Computed values

| compound | symmetry | theory | remark | result |
|---|---|---|---|---|
| WCu₂Al | P4mm | EAM (force field) | - | unit cell volume 58.54 Å³; number of formula units Z 1 |
| Nb₄AlC₂ | R3̄m | r²SCAN | - | unit cell volume (hexagonal axes, Z = 3) 304.5 Å³ |
| WSTe | R3m | PET-MAD-S 1.6+D3(BJ) (machine-learned potential) | - | unit cell volume (hexagonal axes) 190.1 Å³; number of formula units Z 3 |
| BaPbHf₂O₆ | R3m | GGA-PBE | - | unit cell volume (hexagonal axes, Z = 3) 445.2 Å³ |
| Sc₃CrN | Pm3̄m | PET-OMat-S (machine-learned potential) | not the ground state | unit cell volume (5 atoms) 86.58 Å³ |
| MgSiAsP | I212121 | LDA | - | unit cell volume (Z = 4) 345.9 Å³ |
| Zr2Sn | I4/mmm | mBEEF | - | unit cell volume (Z = 2) 132.8 Å³ |
| chalcopyrite CuAlS₂ | I4̄2d | HSE06 | - | unit cell volume (Z = 4) 298.8 Å³ |